Computed values

r2SCAN gives AlBa2Si (space group #38) a N(E) within ~0.2 eV of EF of 0.716 states/eV per atom, an avg. Fermi velocity vF of 2.373 10⁵ m/s, an unscreened plasma energy averaged over polarisation directions of 1.995 eV and a direction-averaged ρλ of 32.62 10⁻¹⁶ Ω m². LDA predicts that B2FeW2 (space group #127) (uniaxial [001] strain of +1.5%) has a N(E) within ~0.2 eV of EF of 0.599 states/eV per atom, a spin polarization near the Fermi level of -48.86 %, a largest local magnetic moment (spin contribution) of 1.232 μB, a strain energy Es of 2.391 meV/atom and a longitudinal stress in uniaxial tension (+) or compression (−) of 4.014 GPa. r2SCAN predicts that SrVB4 (space group P6/mmm) has a N(E) within ~0.2 eV of EF of 0.362 states/eV per atom. mTASK predicts that OSnZn3 (space group #221) has a N(E) within ~0.2 eV of EF of 0.256 states/eV per atom. PBEsol predicts that TaRhPt (space group P63/mmc) (on the lattice of TaRhCo) has a N(E) within ~0.2 eV of EF of 0.482 states/eV per atom. PBEsol+SOC gives InO2V (space group #166) a N(E) within ~0.2 eV of EF of 0.820 states/eV per atom, a largest local magnetic moment (spin contribution) of 1.598 μB and a maximum magnitude of the site-projected orbital moment of 0.057 μB. r2SCAN-L predicts that AgGaZr (space group #187) (lattice fixed to that of ZrAgAl) has a N(E) within ~0.2 eV of EF of 0.664 states/eV per atom and an avg. Fermi velocity vF of 3.726 10⁵ m/s. PBEsol gives Sn5SiC4 (space group Cm) (at 16 GPa) a N(E) within ~0.2 eV of EF of 0.307 states/eV per atom. r2SCAN+D3(BJ) gives the (111) facet of L12 Rh3V (slab thickness = 4.3 Å) a N(E) within ~0.2 eV of EF of 1.303 states/eV per atom. PBEsol predicts that the (11-20) facet of CoNi5Pt (space group #160) (slab thickness = 6.4 Å) has a N(E) within ~0.2 eV of EF of 1.541 states/eV per atom, a spin polarization near the Fermi level of -73.68 % and a largest local magnetic moment (spin contribution) of 1.938 μB. r2SCAN+D3(BJ)-ATM predicts that AsCdPSn (space group #160) has a N(E) within ~0.2 eV of EF of 0.053 states/eV per atom. WC gives L12 Pt3Sn (space group Pm-3m) (+2% biaxial strain in the (001) plane, other dimensions held) a N(E) within ~0.2 eV of EF of 0.320 states/eV per atom and an avg. Fermi velocity vF of 2.947 10⁵ m/s. OFR2 predicts that InAl3N3Sb (space group Cm) has a N(E) within ~0.2 eV of EF of 0.232 states/eV per atom. HSE06 gives Nb3CrMo4 (space group P4/mmm) a N(E) within ~0.2 eV of EF of 0.442 states/eV per atom. PBEsol predicts that a film, in (11-20) orientation, of Al4Co2PtRu (~8 Å thick ({110} of the parent cubic lattice), outermost Al replaced by Ga) (remark: doubtful) has a N(E) within ~0.2 eV of EF of 0.599 states/eV per atom. HSE06 predicts that the (001) facet of Ge6Ti2V (space group #21) (slab thickness = 13.4 Å) has a N(E) within ~0.2 eV of EF of 0.488 states/eV per atom.